Ba2Pd4ZnAs3 (P-4m2); r2SCAN; lattice constant a 4.519 Å; lattice constant c 10.24 Å
C4H6N4O8 (P-1); r²SCAN+rVV10 shifted to the HSE06 gap; refractive index at 589 nm (at 44° from a) 1.68; refractive index at 589 nm (nearly perpendicular to the ac plane) 1.71; refractive index at 589 nm (at 32° from c) 1.75
W2TaAl (P42/mmc); PET-OMAD-S (machine-learned potential); volume 15.8 Å³ per atom
SrCr5S8 (Cm); HSE06; computed least direct gap 0.29 eV
NbMoPt6 (Pmm2); r2SCAN; mean Bader charge (Nb) 1.73 e; mean Bader charge (Mo) 1.28 e; mean Bader charge (Pt) -0.50 e
Hg2InSbTe2 (P3m1); r²SCAN+rVV10; shear modulus 13 GPa; Young's modulus 34 GPa
Bi3InSe6 (R3m), valence-band holes; r²SCAN with spin–orbit coupling (remark: The undoped crystal's own electrons and holes change the coefficient by 10 μV/K or more up to 10¹⁸ per cm³ at 300 K, up to 10¹⁹ at 600 K and up to 10²⁰ at 900 K, and the second set's often at heavier doping and lower temperature too. Those values, of which some even have their sign reversed, hang on the gap, and on giving electrons and holes the same relaxation time. r2SCAN usually makes a gap too narrow. HSE06 gives these bands a gap of 0.29 eV); highest power factor over relaxation time (with a coefficient of at least 100 microvolt per K, 300 K) 2.0 ×10¹⁰ W/(m K² s)
Pb3MnBr6Cl2 (C2/m); r²SCAN+U+rVV10; volume 32.5 Å³ per atom
Y3WO6(BO3) (P63), at a temperature of 600 K; r2SCAN; lattice thermal conductivity (a) 1.5 W/(m K); lattice thermal conductivity (b) 1.5 W/(m K); lattice thermal conductivity (c) 2.0 W/(m K)
Mg3BiN (Pm-3m), interstitial H, in the growth that favours it most; r²SCAN with HSE06 band edges; formation energy with Fermi level at valence band top (charge +1) 0.80 eV; formation energy with Fermi level at valence band top (charge 0) 2.06 eV; formation energy with Fermi level at valence band top (charge -1) 3.44 eV
Al(100) grown on CuPN2(101); r²SCAN+rVV10 (remark: this method failed a lab check: work of separation); work of separation 2.64 J/m²
Tl3NbBr2F6 (P-3m1); r2SCAN; mean electron mass 33.00 electron masses
TlInSe2(211) grown on MgO(100); r²SCAN+rVV10; work of separation 0.51 J/m²; shortest distance across 2.22 Å; interface dipole 1.08 eV
Zr6Rh5Au (Immm); r2SCAN; states at the Fermi level per eV per atom of its element (Zr 4d) 1.01; states at the Fermi level per eV per atom of its element (Rh 4d) 0.64; states at the Fermi level per eV per atom of its element (Au 5d) 0.13
C18H14O2 (P-1); r²SCAN+rVV10; electron density of states mass 4.8 m_e; effective density of conduction states at 300 K 2.6e+20 per cm³; distance to the next conduction band 0.15 eV; hole mass 4.4 m_e; hole density of states mass 4.9 m_e; effective density of valence states at 300 K 2.7e+20 per cm³
Ca6HfSe2S6 (Fm-3m); HSE06 (remark: without LO-TO splitting); top optical phonon 307 cm⁻¹